Computed values

1. Sr2Cu5Si3 (Ibam): r2SCAN maximum ρλ over the transport axes 24.6 ×10⁻¹⁶ Ω m²
2. TlLa7Cl12 (R-3): r2SCAN+rVV10 number of electrons in occupied 5d states per La atom 1.7, normalized first moment of the occupied La 5d projected density of states about the VBM -3.61 eV, number of electrons in occupied 4f states per La atom 0.2, normalized first moment of the occupied La 4f projected density of states about the VBM -3.25 eV, number of electrons in occupied 6s states per Tl atom 1.2, normalized first moment of the occupied Tl 6s projected density of states about the VBM -6.96 eV
3. InGeS3 (P-31m): mTASK m_e* 0.24 m_0
4. Zr4GaGe (I422): r2SCAN maximum ρλ over the transport axes 16.3 ×10⁻¹⁶ Ω m²
5. LiAlAs2O7 (C2): GW (G0W0@r2SCAN) computed E_gap 6.95 eV
6. ThICl3 (C2/m): HSE06 computed E_g (direct) 4.37 eV, computed band gap including spin-orbit coupling 4.01 eV, computed minimum vertical band gap in the presence of SOC 4.17 eV
7. indium antimonide: PBEsol, for its lowest face surface formation energy per unit area 0.44 J/m^2, surface ionisation potential (IP) of the facet 4.53 eV
8. AgMoBrCl6 (P1): r2SCAN+rVV10 energy above the convex hull 84 meV per atom, E_coh 2.87 eV atom⁻¹, density 3.32 g/cm^3
9. alpha-RuP4 (P21/c), (001) surface, ending in P over Ru, from the bulk band edges: HSE06 surface ionization potential 5.60 eV
10. Cu2HgSnTe3S (Cm), (110) slab, terminated by Te over Cu and, on the other side, terminated by Hg over Te: r2SCAN+rVV10 surface energy γ̄ (mean of top and bottom surfaces) 0.53 J/m^2, isotropic part of the mean tensile surface stress 0.7 N/m
11. CuAlTe2 (I-42d): r2SCAN and r2SCAN+rVV10 (remark: signs depend on the cell's orientation) r41 -2.19 pm/V, r63 -2.08 pm/V
12. CaIr2GaP (P4/nmm): r2SCAN ε″ (interband, 0.5 eV) 60, ε″ (interband, 0.75 eV) 36, ε″ (interband, 1 eV) 28, ε″ (interband, 1.25 eV) 20, ε″ (interband, 1.5 eV) 17, ε″ (interband, 2 eV) 14